CaPdPtGa2 in P4/nmm
functional: r²SCAN
shortest Pt–Ga bond length: 2.47 angstrom
shortest Pd–Ga bond length: 2.51 angstrom
shortest Ca–Pt bond length: 3.20 angstrom

LiNpSb2O8 in Cmmm
functional: r²SCAN
shortest Sb–O bond length: 1.98 angstrom
shortest Np–O bond length: 2.06 angstrom
shortest Li–O bond length: 2.11 angstrom

C6H13FO5 in P21
functional: r2SCAN+rVV10
shortest H–O bond length: 0.97 angstrom
shortest C–H bond length: 1.09 angstrom
shortest C–F bond length: 1.42 angstrom

Rb2SrPu3O12 in P-1
functional: r²SCAN
shortest Pu–O bond length: 1.78 angstrom
shortest Sr–O bond length: 2.65 angstrom
shortest Rb–O bond length: 2.76 angstrom

FeIr2 in Cm
functional: r²SCAN
shortest Fe–Ir bond length: 2.59 angstrom
Ir–Ir nearest-neighbor distance: 2.65 angstrom

HfTi2Al2 in P4/mbm
functional: r²SCAN
Al–Al nearest-neighbor distance: 2.56 angstrom
shortest Ti–Al bond length: 2.67 angstrom
shortest Hf–Al bond length: 2.95 angstrom

Ca2CuSi3 in Fmmm
functional: r²SCAN
shortest Cu–Si bond length: 2.29 angstrom
shortest Ca–Si bond length: 3.17 angstrom

Cs6AtBr5 in C2/m
functional: r2SCAN+rVV10
shortest Cs–Br bond length: 3.52 angstrom
shortest Cs–At bond length: 3.81 angstrom

NbNi12Ge3 in P4/mmm
functional: r²SCAN
shortest Ni–Ge bond length: 2.47 angstrom
Ni–Ni nearest-neighbor distance: 2.50 angstrom
shortest Nb–Ni bond length: 2.52 angstrom

Gd3GaS6 in Cmc21
functional: r²SCAN
shortest Ga–S bond length: 2.27 angstrom
shortest Gd–S bond length: 2.70 angstrom

Ni2InSi in P63/mmc
functional: r²SCAN
shortest Ni–Si bond length: 2.33 angstrom
shortest Ni–In bond length: 2.69 angstrom

SrCuScSe2S in Cmcm
functional: r²SCAN
shortest Cu–S bond length: 2.33 angstrom
shortest Cu–Se bond length: 2.42 angstrom
shortest Sc–S bond length: 2.64 angstrom
shortest Sr–S bond length: 3.01 angstrom

ordered Mg7In0.5Ga0.5 in P4/mmm
functional: r²SCAN
shortest Mg–Ga bond length: 3.07 angstrom
Mg–Mg nearest-neighbor distance: 3.09 angstrom
shortest Mg–In bond length: 3.11 angstrom

Zr5S4 in I4/m
functional: r²SCAN
shortest Zr–S bond length: 2.64 angstrom

Fe3Al2B2 in Cmmm
functional: r²SCAN
B–B nearest-neighbor distance: 1.75 angstrom
shortest Fe–B bond length: 2.12 angstrom
shortest Al–B bond length: 2.32 angstrom
shortest Fe–Al bond length: 2.50 angstrom

Y2Ir4CuSi3 in P-4m2
functional: r²SCAN
shortest Ir–Si bond length: 2.34 angstrom
shortest Ir–Cu bond length: 2.44 angstrom
shortest Y–Ir bond length: 3.09 angstrom